Q: What does OFR2 give for trigonal HfZrTiS6 in P312?
A: The electron effective mass is 0.71 mₑ.

Q: What does r2SCAN give for monoclinic Mg2Cd3SeS4 in Cm?
A: The electron effective mass is 0.21 mₑ.

Q: What does PBEsol+D3 give for Na2HOBr in P21/m?
A: The electron effective mass is 0.34 mₑ.

Q: What does r2SCAN+rVV10 give for monoclinic RbNa3Ag2As2 in Pm?
A: The electron effective mass is 0.26 mₑ.

Q: What does r2SCAN+rVV10 give for SrCaMo2O8 in P-1 (2 + 2 superlattice)?
A: The electron effective mass is 2.64 mₑ.

Task: estimate the GLLB-SC result for orthorhombic ScBiO4 in Cmmm (at 6 gigapascals).
Answer: electron effective mass 0.34 mₑ

Task: estimate the r2SCAN result for rhombohedral NaMg4As3 in R-3m.
Answer: electron effective mass 0.25 mₑ

Q: What does r2SCAN+rVV10 give for monoclinic AgHgSe in C2/m?
A: The electron effective mass is 0.31 mₑ.